Calculated properties

Q: What does HSE06 give for orthorhombic LaO₃Y?
A: The HSE06 minimum same-k energy spacing from the lowest conduction band to the next near the conduction band minimum (up to 5 eV) is 0.05 eV.

Q: What does HSE06 give for GaAlSi4As2 [P63mc]?
A: The HSE06 minimum same-k energy spacing from the lowest conduction band to the next near the conduction band minimum (up to 5 eV) is 0.00 eV and the limited electron density-of-states effective mass (HSE06) is 1.80 m0.